First-principles data

Calculations on Ca2Si5N8 (space group Cc) with the Bethe-Salpeter equation (on r²SCAN's bands) yield a BSE binding energy of the lowest singlet exciton of 0.462 eV, an energy of the lowest singlet exciton relative to the lowest triplet of 74.1 meV, an energy of the first non-dark singlet exciton relative to the lowest singlet of 0.000 meV and an energy of the first bright exciton relative to the lowest singlet exciton of 392 meV. Calculations on Ba4YBi2SbO12 (space group P4/mmm) with the Bethe-Salpeter equation (on r²SCAN's bands) yield a BSE binding energy of the lowest singlet exciton of 0.127 eV. With the Bethe-Salpeter equation (on r²SCAN's bands), we obtain for Al₄CO₄ (space group Cmc2₁) (gap: HSE06) a BSE binding energy of the lowest singlet exciton of 0.603 eV, an energy of the first bright exciton relative to the lowest singlet exciton of 0.000 meV, an energy of the first non-dark singlet exciton relative to the lowest singlet of 0.000 meV, a total oscillator strength per unit volume of the lowest-energy bright exciton of 0.43 per nm³ and a lowest bright exciton oscillator strength for optimally polarised light of 1.3 per nm³.